First-principles data

AgGaTe2 (I-42d), temperature: 600, bands: hse06, carriers: electrons, doping: 19
functional: perturbation theory (r2SCAN)
electronic permittivity, as AMSET was given it: 9.9

MgTe<sub>9</sub> (No. 5), temperature: 600, bands: hse06, carriers: holes, doping: 19
functional: perturbation theory (r2SCAN)
electronic permittivity, as AMSET was given it: 23.3

SnGe2O6 (C2/c)
functional: perturbation theory (r2SCAN)
electronic permittivity, as AMSET was given it: 3.3

ZnCdGe<sub>2</sub>As<sub>4</sub> (No. 82)
functional: perturbation theory (r2SCAN)
electronic permittivity, as AMSET was given it: 14.6

Rb2Te3 (Pnma)
functional: perturbation theory (r2SCAN)
electronic permittivity, as AMSET was given it: 7.0

SnGeTe<sub>2</sub> (No. 160), temperature: 300, bands: hse06, carriers: holes, doping: 19
functional: perturbation theory (r2SCAN)
electronic permittivity, as AMSET was given it: 39.5

Cu2Al2Te3Se (C2)
functional: perturbation theory (r2SCAN)
electronic permittivity, as AMSET was given it: 8.3

Cu2TiSe3 (C222), temperature: 600, bands: hse06, carriers: holes, doping: 19
functional: perturbation theory (r2SCAN)
electronic permittivity, as AMSET was given it: 8.8

ZnMgSb<sub>4</sub> (No. 7), temperature: 900, bands: hse06, carriers: holes, doping: 19
functional: perturbation theory (r2SCAN)
electronic permittivity, as AMSET was given it: 11.0

Ga<sub>2</sub>SbP (No. 122), temperature: 600, bands: hse06, carriers: electrons, doping: 19
functional: perturbation theory (r2SCAN)
electronic permittivity, as AMSET was given it: 12.1

Mg2HgCdS4 (I-42m)
functional: perturbation theory (r2SCAN)
electronic permittivity, as AMSET was given it: 5.0